Calculated properties

Task: estimate the a dielectric-dependent hybrid + spin-orbit coupling result for the lanthanum indate/strontium stannate interface, (001) orientation, at the in-plane lattice constant of LaInO₃.
Answer: band offset VBM(LaInO₃) − VBM(SrSnO₃) 0.650 eV, computed bandgap of LaInO₃ 4.78 eV and computed bandgap of SrSnO₃ 3.94 eV

Task: estimate the HSE06 + spin-orbit coupling result for Ge0.96875Sn0.03125/AlAs on GaAs(110).
Answer: band offset VBM(Ge₀.₉₆₈₇₅Sn₀.₀₃₁₂₅) − VBM(AlAs) 1.333 eV, computed bandgap of Ge₀.₉₆₈₇₅Sn₀.₀₃₁₂₅ 0.579 eV and computed bandgap of AlAs 1.969 eV

Task: estimate the a dielectric-dependent hybrid + spin-orbit coupling result for Ba0.5Sr0.5Hf0.75Ti0.25O3/KTaO3 on KTaO3(001).
Answer: band offset VBM(Ba₀.₅Sr₀.₅Hf₀.₇₅Ti₀.₂₅O₃) − VBM(KTaO₃) -0.129 eV, computed bandgap of Ba₀.₅Sr₀.₅Hf₀.₇₅Ti₀.₂₅O₃ 4.690 eV and computed bandgap of KTaO₃ 3.775 eV

Q: What does a dielectric-dependent hybrid + spin-orbit coupling give for PbTiO3/NaSbO3 on SrTiO3(001)?
A: The band offset VBM(PbTiO₃) − VBM(NaSbO₃) is 1.96 eV, the computed bandgap of PbTiO₃ is 2.41 eV and the computed bandgap of NaSbO₃ is 3.31 eV.